Calculations on Ca8Rh2Sn [C2/m] with r2SCAN meta-GGA yield a cell volume (22 atoms) of 659.1 Å³. Calculations on Sr3GeH2 [Cmcm, #63] with r²SCANh yield a cell volume of 610.8 Å³, a number of atoms in the cell of 24 and a volume per atom of 25.45 Å³. With r2SCAN meta-GGA, we obtain for Li2HfO3 [C2/c, #15] a cell volume of 238.6 Å³ and a number of formula units Z of 4. Calculations on Fe2NiP [I-4, #82] with DFT (PBE) yield a cell volume (32 atoms) of 353.3 Å³. With r2SCAN meta-GGA, we obtain for Ti6In6P2N [C2/m, #12] a cell volume of 570.3 Å³ and a number of atoms in the cell of 30. With MACE-MPA-0+D3(BJ) (machine-learned potential), we obtain for K2BaMo2O8 [R-3m, #166] a cell volume (hexagonal axes) of 693.5 Å³ and a number of atoms in the cell of 39. With r2SCAN meta-GGA, we obtain for cubic TiH2 a cell volume (12 atoms) of 85.45 Å³. With GFN1-xTB (tight binding), we obtain for B6NP5 [Pmm2, #25] a cell volume of 130.5 Å³ and a number of formula units Z of 1.